Calculated properties

Task: estimate the DFT-r2SCAN result for monoclinic Ba₂CuWO₆ (C2/m, no. 12).
Answer: unit-cell volume 556.4 Å³ and number of atoms in the cell 40

Q: What does DFT (LDA) give for CaCdPb (P-62m)?
A: The unit cell volume is 232.6 Å³ and the number of atoms in the cell is 9.

Q: What does DFT-r2SCAN give for hexagonal SrAlSi (P6̄m2, no. 187)?
A: The cell volume V (3 atoms) is 74.75 Å³.

Q: What does DFT-r2SCAN give for monoclinic Pt₂Ni₈Ga (C2/m, no. 12)?
A: The cell volume (Z = 2) is 257.6 Å³ and the volume per atom is 11.71 Å³.